According to r2SCAN, tetragonal Ni4In intermetallic in I4/m has a MFA critical temperature Tc of 238 K, a Weiss temperature θW of 238 K and a bandwidth of the spin-wave dispersion of 538 meV.
According to r2SCAN, Mn2SnSe4 in Pnma has a MFA critical temperature Tc of 148 K and a Weiss temperature θW of -278 K.